Simulation summary

Crystal	Space group	Case	Method	Remark	Result
KCuMnCl6	C2	-	r2SCAN+U+rVV10	-	average K Bader charge 0.87 e; average Cu Bader charge 1.03 e; average Mn Bader charge 1.61 e; average Cl Bader charge -0.59 e
B5PAs3Sb	R3m	+3% biaxial strain in the (10-10) plane, other dimensions held	HSE	-	mean NN distance 2.081 angstrom; minimum first-shell coordination distance d_min of As 2.091 angstrom; first-shell As bond distance (max.) 2.134 angstrom
Pt3AuB	C2/m	-	r²SCAN	-	closest Pt–B contact distance 2.15 angstrom; closest Pt–Au contact distance 2.78 angstrom
CeIr3Si2	Imma	-	r²SCAN	-	DOS at EF 0.53 per eV per atom
Zr8Ga4CN3	P-3m1	neutral C self-interstitial, relative to the pure elements, supercell of 48 atoms	r2SCAN+D3(BJ)	-	ΔEf 1.70 eV
ordered Ga1.5Al0.5O3	P-1	substitutional Mg impurity at the Ga site, 2i, frac. coords. 0.08 0.32 0.19, growth conditions minimizing the defect's E_form	r2SCAN with HSE06 band edges	further charges may be stable	formation energy E_f of the defect with charge 0 for a Fermi level at the top of the valence band 1.78 eV; formation energy E_f of the defect with charge -1 for a Fermi level at the top of the valence band 3.12 eV
TiWSSe3	P3m1	-	rVV10	-	E_form -0.79 eV atom⁻¹
La2Pt3Cu	Fmmm	-	r²SCAN	-	La 5d orbital occupancy per atom 2.0; mean energy of the filled lanthanum 5d states measured from the Fermi level -3.17 eV; La 4f orbital occupancy per atom 0.2; mean energy of the filled lanthanum 4f states measured from the Fermi level -2.49 eV; Pt 5d orbital occupancy per atom 9.0; mean energy of the filled platinum 5d states measured from the Fermi level -3.28 eV
Sc4BBr2Cl3	C2/m	-	r²SCAN	-	reflectance at a wavelength of 450 nm 16 %; reflectance at a wavelength of 550 nm 26 %; reflectance at a wavelength of 633 nm 31 %; reflectance at a wavelength of 650 nm 30 %
La12Co5Bi	Immm	-	r²SCAN	-	total spin moment (SOC included) 0.23 μB per formula unit
Cr2PaNpO8	C2	-	r2SCAN+U	-	cell volume per atom 11.8 Å³/atom
V2MoS6	C2/m	-	r2SCAN+rVV10	-	Mo NQCC (absolute value) 5.43 MHz; position of the highest-frequency peak in the molybdenum NQR spectrum 1.59 MHz
alpha-CrPO4	-	-	r2SCAN+U	-	energy separation to the next valence band of the same spin 0.00 eV
Pt3Sn(111) on a strontium molybdate (001) substrate	-	-	r2SCAN+rVV10	-	interface spacing 2.25 angstrom
double perovskite Sr2CaIrO6(10-1) surface	-	O termination above O, from the bulk band edges	r²SCAN	-	surface electron affinity 4.62 eV
GeSi7	Pm	-	r²SCAN	-	cell volume per atom 20.4 Å³/atom